| Formula | Symmetry | Functional | Volumetric mass density [g/cm^3] | Nearest-neighbor distance averaged over all atoms [angstrom] | Cell parameter a [angstrom] | b [angstrom] | c-axis lattice parameter [angstrom] | Lattice angle β of the conventional cell [degrees] |
|---|---|---|---|---|---|---|---|---|
| HfTiNb2Se8 | C2/m | r2SCAN+D3(BJ) | 6.391 | 2.586 | 12.33 | 7.115 | 8.727 | 134.9 |